Calculated properties

Ba2Cu5Al5 [Amm2] | r²SCAN | ρλ along the worst axis: 31.1 ×10⁻¹⁶ Ω m²